[PBEsol+DMFT] monoclinic La2P2Rh3RuSi2 (C2): electronic specific heat coefficient Cel/T = 13.56 mJ/(mol K²)
[r2SCAN] orthorhombic AgAu2InY3Zn2 (Amm2): E above hull = 7 meV per atom, cohesive energy per atom = 3.72 eV atom⁻¹, DOS(EF) = 0.62 per eV per atom, band value of the electronic specific heat coefficient = 13.23 mJ/(mol K²), calculated density = 8.75 g/cm3, ΔEf with SOC = -0.693 eV atom⁻¹
[r2SCAN] triclinic CuMg2O8P2 (P-1): phonon entropy Sph(50 K) = 8 J/(mol K), phonon entropy Sph(100 K) = 40 J/(mol K), phonon entropy Sph(200 K) = 120 J/(mol K), phonon entropy Sph(298 K) = 194 J/(mol K), phonon entropy Sph(600 K) = 368 J/(mol K), phonon entropy Sph(1000 K) = 519 J/(mol K)
[PBEsol+DMFT] Hf2ZrRh (P4/mmm): electronic specific heat coefficient Cel/T = 9.012 mJ/(mol K²)
[r2SCAN] monoclinic Ga3PdSr3 (C2/m): E above hull = 47 meV per atom, cohesive energy per atom = 3.12 eV atom⁻¹, DOS(EF) = 0.77 per eV per atom, band value of the electronic specific heat coefficient = 12.74 mJ/(mol K²), calculated density = 4.98 g/cm3
[r2SCAN] orthorhombic Ag5MgZn6 (Immm): E above hull = 42 meV per atom, cohesive energy per atom = 2.11 eV atom⁻¹, DOS(EF) = 0.24 per eV per atom, band value of the electronic specific heat coefficient = 6.7 mJ/(mol K²), calculated density = 8.42 g/cm3
[PBEsol+DMFT] orthorhombic CuTi3 (Immm): electronic specific heat coefficient Cel/T = 18.912 mJ/(mol K²)
[PBEsol+DMFT] orthorhombic MoN3WZr (Imm2), in the ZrMoCrN3 lattice: electronic specific heat coefficient Cel/T = 7.644 mJ/(mol K²)
[r2SCAN] hexagonal CaPt5 (P6/mmm): phonon entropy Sph(50 K) = 39.6 J/(mol K), phonon entropy Sph(100 K) = 103.2 J/(mol K), phonon entropy Sph(200 K) = 192.6 J/(mol K), phonon entropy Sph(298 K) = 249.0 J/(mol K), phonon entropy Sph(600 K) = 352.2 J/(mol K), phonon entropy Sph(1000 K) = 427.8 J/(mol K)
[r²SCAN+rVV10] tetragonal AgTe2Tm: phonon entropy Sph(50 K) = 39.2 J/(mol K), phonon entropy Sph(100 K) = 89.2 J/(mol K), phonon entropy Sph(200 K) = 152.0 J/(mol K), phonon entropy Sph(298 K) = 190.8 J/(mol K), phonon entropy Sph(600 K) = 259.6 J/(mol K), phonon entropy Sph(1000 K) = 310.4 J/(mol K)
[r²SCAN, quasi-harmonic to first order, at constant pressure, with the electrons' part, if any] L21 AlCu2Sc: CP (r²SCAN, T = 300 K) = 96.0 J/(mol K)
[r2SCAN] monoclinic NiSiZr2 (P21/m): E above hull = 47 meV per atom, cohesive energy per atom = 5.90 eV atom⁻¹, DOS(EF) = 0.81 per eV per atom, band value of the electronic specific heat coefficient = 7.64 mJ/(mol K²), calculated density = 6.40 g/cm3
[r2SCAN] orthorhombic AlCaGaZn2 (Imm2): E above hull = 5 meV per atom, cohesive energy per atom = 2.67 eV atom⁻¹, DOS(EF) = 0.35 per eV per atom, band value of the electronic specific heat coefficient = 4.15 mJ/(mol K²), calculated density = 4.71 g/cm3
[r2SCAN] HoIr2Si2 (I4/mmm) (remark: 4f levels left out): E above hull = 0.0 meV per atom, DOS(EF) = 0.35 per eV per atom, band value of the electronic specific heat coefficient = 4.15 mJ/(mol K²), calculated density = 12.39 g/cm3, ΔEf with SOC = -1.163 eV atom⁻¹
[r2SCAN] monoclinic Pt4Sr3Zn7 (C2/m): E above hull = 48 meV per atom, cohesive energy per atom = 3.36 eV atom⁻¹, DOS(EF) = 0.42 per eV per atom, band value of the electronic specific heat coefficient = 14.0 mJ/(mol K²), calculated density = 9.10 g/cm3, ΔEf with SOC = -0.591 eV atom⁻¹
[PBEsol] cubic AgSiY2 (Fm-3m): softest optical mode frequency at q = 0 (negative if unstable) = 94.74 1/cm, linear CTE α_avg (300 K) = 11.06 ppm/°C, average Grüneisen parameter at room temperature = 1.462, isobaric heat capacity Cp at room temperature = 99.32 J/(mol K), 298.15 K entropy = 164.24 J/(mol K)
[r2SCAN] monoclinic La4PSn2 (C2/m): E above hull = 74 meV per atom, cohesive energy per atom = 4.74 eV atom⁻¹, DOS(EF) = 0.67 per eV per atom, band value of the electronic specific heat coefficient = 11.06 mJ/(mol K²), calculated density = 6.13 g/cm3, ΔEf with SOC = -1.083 eV atom⁻¹
[r2SCAN] trigonal Ba2CuO2Se2Zn (P3m1): E above hull = 95 meV per atom, cohesive energy per atom = 4.26 eV atom⁻¹, DOS(EF) = 0.38 per eV per atom, band value of the electronic specific heat coefficient = 7.20 mJ/(mol K²), calculated density = 5.45 g/cm3
[r2SCAN] tetragonal CaLaS2 (P4/mmm): softest optical mode frequency at q = 0 (negative if unstable) = 113.0 1/cm, linear CTE α_avg (300 K) = 11.73 ppm/°C, linear thermal expansion coefficient perpendicular to the c axis at room temperature = 11.53 ppm/°C, linear thermal expansivity along c at room temperature = 12.13 ppm/°C, average Grüneisen parameter at room temperature = 1.619, isobaric heat capacity Cp at room temperature = 95.40 J/(mol K)
[r2SCAN] tetragonal HfPdZr (I4mm): E above hull = 0.0 meV per atom, cohesive energy per atom = 5.89 eV atom⁻¹, DOS(EF) = 0.62 per eV per atom, band value of the electronic specific heat coefficient = 4.38 mJ/(mol K²), calculated density = 10.59 g/cm3, ΔEf with SOC = -0.506 eV atom⁻¹
[r2SCAN] orthorhombic Au6Mg5Mn (Immm): E above hull = 8 meV per atom, cohesive energy per atom = 3.25 eV atom⁻¹, DOS(EF) = 0.29 per eV per atom, band value of the electronic specific heat coefficient = 8.2 mJ/(mol K²), calculated density = 10.85 g/cm3, ΔEf with SOC = -0.567 eV atom⁻¹
[r²SCAN, harmonic, at constant volume] hexagonal NiPdSi (P-62m): CV(298 K) from r2SCAN harmonic phonons = 67.2 J/(mol K)
[PBEsol+DMFT] orthorhombic CN2NbV2 (Imm2): electronic specific heat coefficient Cel/T = 4.308 mJ/(mol K²)
[r2SCAN] monoclinic CuHf4NiSb2 (Pm): E above hull = 45 meV per atom, cohesive energy per atom = 5.37 eV atom⁻¹, DOS(EF) = 0.63 per eV per atom, band value of the electronic specific heat coefficient = 11.84 mJ/(mol K²), calculated density = 11.56 g/cm3, ΔEf with SOC = -0.481 eV atom⁻¹